## La-Ni-Ir compound La8NiIr5 (I-4)
r2SCAN meta-GGA results
Fermi-level DOS including spin-orbit effects: 0.50 per eV per atom
binding energy per atom relative to free atoms (SOC included): 5.46 eV atom⁻¹

## Hf-Zr-Zn-Ga compound HfZrZn2Ga2 (P-3m1)
r2SCAN meta-GGA results
Fermi-level DOS including spin-orbit effects: 0.34 per eV per atom

## CuSnGeTe3 (P2_1/m)
r²SCAN+rVV10 results
Fermi-level DOS including spin-orbit effects: 0.47 per eV per atom

## CuFeIrS4 (copper iron iridium sulfide) (Imma)
r2SCAN meta-GGA results
Fermi-level DOS including spin-orbit effects: 0.22 per eV per atom
binding energy per atom relative to free atoms (SOC included): 4.28 eV atom⁻¹